Al₂MnB (Pmmm, No. 47) / r²SCAN / shear modulus μ: 63 GPa / Young's modulus E: 155 GPa
ZnBaO₂ (Cmcm, No. 63), free holes / HSE06 + spin-orbit coupling / maximum power factor divided by relaxation time at 300 K: 13 ×10¹⁰ W/(m K² s) / maximum power factor divided by relaxation time at 600 K: 26 ×10¹⁰ W/(m K² s) / maximum power factor divided by relaxation time at 900 K: 45 ×10¹⁰ W/(m K² s)
SnGeTe₃ (P-31m, No. 162), at a temperature of 600 K / r2SCAN+rVV10 (remark: metallic, and in good metals electrons carry most of the heat; the lattice part leaves out scattering by electrons, so may be too high) / lattice heat conductivity: 0.93 W/m-K / isotopically pure lattice thermal conductivity: 0.94 W/m-K / phonon thermal conductivity κph in grains of size 100 nm: 0.79 W/m-K / phonon thermal diffusivity: 0.72 mm²/s / isochoric heat capacity Cv: 1.29 MJ/(m³ K) / heat-capacity-weighted mean anharmonic linewidth relative to frequency (%): 4.7
RhZnSr₂O₆ (R-3, No. 148) / HSE / computed band gap: 1.2 eV
GaLaTeO₆ (P-31c, No. 163) / r²SCAN / frequency of the strongest IR mode: 496 cm^-1 / integrated molar absorption coefficient of the strongest IR band: 1768 km/mol / total infrared absorption intensity: 6740 km/mol / maximum polar LO phonon wavenumber: 739 cm^-1
WSb₂O₆ (P2₁, No. 4) / r²SCAN / shear modulus μ: 36.2 GPa / Young's modulus E: 89.0 GPa / Poisson's ratio (μ): 0.23 / density: 6.77 g/cm3 / hydrostatic bulk modulus: 53.9 GPa / elastic anisotropy index Aᵁ: 0.51 [experiment: WSb2O6 (tungstibite, P21212): density 6.9 g/cm³ (single crystal)]
ScPd2Au (P4/mmm) / HSE / density of states N(E) averaged over approximately EF ± 0.2 eV: 0.159 states/eV per atom / Fermi velocity averaged over the Fermi surface: 5.008 10⁵ m/s
ZrKRb₂OF₅ (I4mm, No. 107) / r²SCAN / principal EFG component Vzz at the Rb site: 2.54 ×10²¹ V/m² / electric field gradient asymmetry η at the rubidium nucleus: 0.74 / unsigned quadrupole coupling constant (QCC) of Rb: 8.21 MHz / highest-frequency Rb NQR line: 4.46 MHz / principal EFG component Vzz at the K site: -0.95 ×10²¹ V/m² / electric field gradient asymmetry η at the potassium nucleus: 0.00
NbSnScO₆ (P4₂nm, No. 102) / r²SCAN / Fröhlich α (electrons): 2.48 / conduction-band polaron binding energy: 216 meV / electron polaron mass: 2.0 m_0 / hole Fröhlich coupling constant: 2.99 / polaron binding energy Ep (holes): 263 meV / hole-polaron mass m_pol: 3.5 m_0
SrSiAs₂, (110)-cut slab, around 10 Å in thickness, indices relative to the ordered structure's axes, outermost As exchanged for Bi / HLE16 / valence band maximum below the vacuum level: 5.1 eV
UMoO5 (C2/c) / r2SCAN+U / closest U–O contact distance: 1.89 Å / closest Mo–O contact distance: 1.93 Å
Co3Ir7 (C2/m) / r²SCAN / logarithmic volume derivative of the magnetic moment: 1.74 / hydrostatic bulk modulus: 303 GPa
Na3Mg2OsO6 (C2/m) / r2SCAN shifted to the HSE06 gap / refractive index at 589 nm normal to the ab plane: 1.92 / real part of the refractive index for E ∥ a at 589 nm: 2.04 / index of refraction along b at a wavelength of 589 nm: 2.08
Sc2NiPt (Fm-3m) / r²SCAN / C11: 183 GPa / C12: 111 GPa / C44: 53.5 GPa
amorphous Sb₇Se₇₂Te₂₁ / r2SCAN+rVV10 / density: 4.795 g/cm3 / elastic modulus: 14.853 GPa / bond length averaged over all bonds: 2.528 Å
Ag₂Te₂Se₃ (P-1, No. 2) / r2SCAN+rVV10 / density of states at the Fermi energy including spin-orbit interaction: 0.33 per eV per atom